Simulation summary

| crystal | symmetry | method | result |
|---|---|---|---|
| cubic Si(110) on a tetragonal Ga₂AsP(100) [zincblende (110)] substrate | - | r2SCAN+rVV10 | work of interfacial separation 2.68 J/m2; minimum atom–atom distance between film and substrate 2.29 Å; interface dipole 0.183 eV |
| Sc2Ir5AlB2 | P4/mbm | r2SCAN | modulus of the aluminum nuclear quadrupole coupling e²Qq/h 4.49 MHz; highest Al NQR frequency 1.35 MHz; zz component of the B electric-field-gradient tensor in its principal axis system 0.26 ×10²¹ V/m²; modulus of the boron nuclear quadrupole coupling e²Qq/h 0.257 MHz; highest B NQR frequency 0.137 MHz |
| VMn₃Co₄ | I4/mmm | r2SCAN | ε″ (interband, 3 eV) 23; ε″ (interband, 5 eV) 8.1 |
| Fr₂Zr(PO₄)₂ | P-3m1 | HSE06 | calculated band gap Eg 5.90 eV |